orthorhombic Mg<sub>2</sub>TaN<sub>3</sub> (Cmc2<sub>1</sub>, #36) by PET-OMAD-S (machine-learned potential) → volume of the unit cell (24 atoms) 316.2 Å³
monoclinic ScAg<sub>2</sub>SbS<sub>4</sub> (P2/m, #10) by DFT (PBEsol) → unit cell volume 155.3 Å³, number of atoms in the cell 8
orthorhombic TiZr<sub>2</sub>Ru<sub>4</sub>Ge<sub>2</sub>Si<sub>2</sub> (Immm, #71) by HISS → volume of the unit cell 338.6 Å³, number of atoms in the cell 22
1T-platinum disulfide (P-3m1, #164) by DFT (PBE) (remark: it relaxed far from the starting structure) → unit cell volume 71.88 Å³, number of atoms in the cell 3
triclinic Ni<sub>16</sub>Pt<sub>16</sub>Ge<sub>6</sub>Si<sub>24</sub>BAs (P1, #1) by r2SCAN meta-GGA → conventional cell volume 880.6 Å³, number of formula units Z 1
monoclinic ordered Ga<sub>0.5</sub>Al<sub>0.5</sub>P (C2/m, #12) by r²SCAN-L → volume of the conventional unit cell 329.9 Å³, number of atoms in the cell 16, volume per atom 20.62 Å³
triclinic Cs<sub>4</sub>NiO<sub>5</sub> (P-1, #2) by r²SCAN+U → cell volume (20 atoms) 489.4 Å³, volume per atom 24.47 Å³
hexagonal BaCu (P6<sub>3</sub>/mmc, #194) by vdW-DF3-opt2 → conventional cell volume (Z = 4) 269.8 Å³, volume per atom 33.73 Å³